Zr6CuSn2 (P-62m) by r²SCAN → V/N 21.8 Å³ per atom
LiC5H3O2N4·2H2O (P1) by r2SCAN+rVV10 shifted to the HSE06 gap → refractive index in the long-wavelength limit 1.73, electronic dielectric constant 3.00, optical constant n at 589 nm 1.77, zero-frequency electronic birefringence Δn(0) 0.425, 589 nm birefringence 0.481, Abbe number Vd 23
orthorhombic ordered Hg0.5Cd0.5S (Pna2_1), Cd–Hg antisite pair, charge: 0 by r2SCAN+rVV10 → energy cost of swapping two nearby atoms -0.01 eV
tetragonal neptunium (P4/nmm), (001) in-plane biaxial strain of +3% by revTPSS → electronic DOS in a window of about ±0.2 eV centered on the Fermi energy 2.637 states/eV per atom, mean Fermi velocity ⟨vF⟩ 1.776 10⁵ m/s
rhombohedral TlBa3RhO6 (R-3c) by HSE06 → calculated direct gap Eg^dir 2.16 eV, calculated electronic band gap Eg with SOC included 1.99 eV, calculated SOC-corrected minimum direct gap 2.10 eV
Cu2CdO4 (I41/amd) by PBEsol+DMFT → largest screened d-shell local moment in the paramagnetic phase 0.000 Bohr magnetons, maximum short-time (τ = 0) d-shell moment 0.832 Bohr magnetons
orthorhombic CsSmMgTe3 (Cmcm) by r2SCAN+rVV10 → m*_DOS (electrons) 0.80 m₀, effective density of states in the conduction band at 300 K 1.8e+19 cm^-3, gap to the next-higher conduction band 0.19 eV, mh 0.58 m₀, mh* (DOS) 0.96 m₀, valence band effective density of states Nv at 300 K 2.4e+19 cm^-3
rhombohedral ZnSb2Se (R3m) by rVV10 → V/N 30.0 Å³ per atom
triclinic Li2Fe4O3F8 (P-1) by r2SCAN+U → energy above hull (E_hull) 52 meV atom⁻¹, ρ 3.70 g cm⁻³
monoclinic Sr2Au2Sn (C2/c), 119Sn Mössbauer spectroscopy by r²SCAN → Sn Mössbauer isomer shift with respect to CaSnO3 or SnO2 1.86 mm/s, quadrupole splitting ΔEQ of Sn -0.63 mm/s, Vzz at the Sn nucleus 7.59 ×10²¹ V/m², electric field gradient asymmetry η at the tin nucleus 0.22
HgGaAlS3Se (P1) by DD-RSH-CAM → calculated largest energy gap near the Fermi level 3.033 eV, calculated energy gap between occupied and unoccupied states 3.033 eV
orthorhombic PtZn3 (Pmmn) by r²SCAN → CIELAB lightness L* 85, a* (CIELAB colour) 0.00, CIE b* 20, C* 20
orthorhombic Sr3PdP4 (Immm) by r²SCAN → elastic stiffness constant C11 104 GPa, elastic stiffness constant C12 29.4 GPa, elastic stiffness constant C13 32.7 GPa, elastic stiffness constant C22 127 GPa, elastic stiffness constant C23 48.4 GPa, elastic stiffness constant C33 108 GPa
rhombohedral Sc4Cu2AgAl (R-3m) by r²SCAN → elastic stiffness constant C11 150 GPa, elastic stiffness constant C12 64.6 GPa, elastic stiffness constant C13 55.1 GPa, elastic stiffness constant C33 155 GPa, elastic stiffness constant C44 38.0 GPa, elastic stiffness constant C14 -17.6 GPa
rhombohedral BiAs3 (R-3m) by r2SCAN+rVV10 → formation energy from the elements 0.01 eV/atom
rhombohedral HfNb3Co8 (R3m) by r²SCAN → spontaneous magnetization 0.86 T, electron spin polarisation at εF 16 %